First-principles data

crystal & symmetry & method & onset of direct absorption at 1 per μm [eV] & calculated onset above band gap [eV] & onset of direct absorption at 10 per μm [eV] & direct absorption at 589 nm [per μm] & efficiency of an ideal solar cell 0.5 μm thick by direct absorption [%] \\
\hline
BaMgTaN3 & Cmcm, #63 & r2SCAN shifted to the HSE06 gap & 2.85 & 0.23 & 3.35 & 0.00 & 5.8 \\